Ca2V2O7 (P-1) by harmonic phonons in HSE06 (as a correction to r2SCAN's) -> mean phonon frequency by HSE06 389 cm⁻¹, zero-point energy by HSE06 72.3 meV per atom, lowest phonon among the waves that double the cell (negative if imaginary) by HSE06 61 cm⁻¹, top of the phonon spectrum by HSE06 1013 cm⁻¹, root-mean-square displacement of O along one axis at 0 K by HSE06 0.0611 Å, mean force constant of O by HSE06 249 N/m